First-principles data

a photodiode's simulation (drift-diffusion, with HSE06's gap and AMSET on r2SCAN's bands) predicts that BaCaTe$_{4}$ (P4/nbm) has a photodiode bandwidth of 1.85 GHz, a bandwidth-efficiency product of 1.85 GHz, a saturation current density of 82.9 A/cm² and a quantum efficiency at 248 nm of 100 %.
a photodiode's simulation (drift-diffusion, with HSE06's gap and AMSET on r2SCAN's bands) gives Mg$_{3}$V$_{2}$O$_{8}$ (Cmce) (remark: for evenly absorbed light, since the calculation absorbs none) a photodiode bandwidth of 0.50 GHz and a saturation current density of 140.9 A/cm².
a photodiode's simulation (drift-diffusion, with HSE06's gap and AMSET on r2SCAN's bands) predicts that orthorhombic MgGeN2 (Pna21) (remark: for evenly absorbed light, since the calculation absorbs none) has a photodiode bandwidth of 5.44 GHz and a saturation current density of 748.2 A/cm².
a photodiode's simulation (drift-diffusion, with HSE06's gap and carriers and r2SCAN+rVV10's spectrum) gives SbSe$_{2}$ (C2/m) a photodiode bandwidth of 18.46 GHz, a bandwidth-efficiency product of 15.82 GHz and a saturation current density of 32172.1 A/cm².